Simulation summary

When RuTe2 [Pa-3] (at 600 K) is calculated with r2SCAN, the phonon thermal conductivity (κph) is 8.4 W m-1 K-1, the lattice thermal conductivity κl in the absence of isotopic disorder is 8.9 W m-1 K-1, the lattice thermal conductivity at a crystallite size of 100 nm is 6.0 W m-1 K-1, the phonon thermal diffusivity is 4.6 mm²/s, the constant-volume volumetric heat capacity ρc_v is 1.83 MJ/(m³ K) and the anharmonic linewidth/frequency (heat-capacity-weighted, %) is 0.53.

We ran r2SCAN on orthorhombic SmCrS3 (samarium chromium sulfide) [Pnma] (at 600 K) and found that its lattice thermal conductivity along the a axis is 1.4 W m-1 K-1, its lattice thermal conductivity along [010] is 3.5 W m-1 K-1 and its c-axis lattice thermal conductivity is 1.7 W m-1 K-1.

When trigonal ZnMnF6 (zinc manganese fluoride) [P-31c] (at 300 K) is calculated with r2SCAN+U, the phonon thermal conductivity (κph) is 4.9 W m-1 K-1, the lattice thermal conductivity κl in the absence of isotopic disorder is 4.9 W m-1 K-1, the lattice thermal conductivity at a crystallite size of 100 nm is 3.7 W m-1 K-1, the phonon thermal diffusivity is 1.7 mm²/s, the constant-volume volumetric heat capacity ρc_v is 2.93 MJ/(m³ K) and the anharmonic linewidth/frequency (heat-capacity-weighted, %) is 2.6.

When YAgTe2O8 [I-4] (at 300 K) is calculated with r2SCAN, the lattice thermal conductivity along the a axis is 2.4 W m-1 K-1, the lattice thermal conductivity along [010] is 2.4 W m-1 K-1 and the c-axis lattice thermal conductivity is 1.7 W m-1 K-1.

We ran r2SCAN on monoclinic Ca2O4Si [P2_1/c] (at 300 K) and found that its lattice thermal conductivity along the a axis is 4.3 W m-1 K-1, its lattice thermal conductivity along [010] is 3.7 W m-1 K-1 and its c-axis lattice thermal conductivity is 4.1 W m-1 K-1.

We ran r2SCAN+rVV10 on orthorhombic SrCaZnAs2 (strontium calcium zinc arsenide) [Cmc2_1] (at 600 K) and found that its phonon thermal conductivity (κph) is 1.4 W m-1 K-1, its lattice thermal conductivity κl in the absence of isotopic disorder is 1.4 W m-1 K-1, its lattice thermal conductivity at a crystallite size of 100 nm is 1.2 W m-1 K-1, its phonon thermal diffusivity is 0.82 mm²/s, its constant-volume volumetric heat capacity ρc_v is 1.66 MJ/(m³ K) and its anharmonic linewidth/frequency (heat-capacity-weighted, %) is 3.7.

When orthorhombic HfO2 (hafnium oxide) [Pmn2_1] (at 300 K) is calculated with r2SCAN, the lattice thermal conductivity along the a axis is 15 W m-1 K-1, the lattice thermal conductivity along [010] is 10 W m-1 K-1 and the c-axis lattice thermal conductivity is 15 W m-1 K-1. In experiments on HfO2 (monoclinic, P21/c), the thermal conductivity is 1.14 W/(m K). In experiments on HfO2 (phase not stated), the thermal conductivity is 1.67 W/(m K) (311 K).

When rhombohedral ordered ZnTe0.5Se0.5 [R3m] (at 300 K) is calculated with r2SCAN+rVV10, the phonon thermal conductivity (κph) is 12 W m-1 K-1, the lattice thermal conductivity κl in the absence of isotopic disorder is 13 W m-1 K-1, the lattice thermal conductivity at a crystallite size of 100 nm is 6.0 W m-1 K-1, the phonon thermal diffusivity is 7.7 mm²/s, the constant-volume volumetric heat capacity ρc_v is 1.57 MJ/(m³ K) and the anharmonic linewidth/frequency (heat-capacity-weighted, %) is 1.1.